## Mg3Pd7P2 (Cmmm)
DFT (r2SCAN) results
computed VBM–CBM gap: 0.00 eV

## GaTlLi2Se4 (I-4)
hybrid DFT (HSE06) results
computed VBM–CBM gap: 2.20 eV

## PtGe2 (Pnnm)
DFT (PBEsol) results
computed VBM–CBM gap: 0.00 eV
expt.: band gap 0 eV (metallic, no gap)

## CoTaSe5 (Cmcm), +0.75% [100] uniaxial strain
rVV10 results
computed VBM–CBM gap: 0.00 eV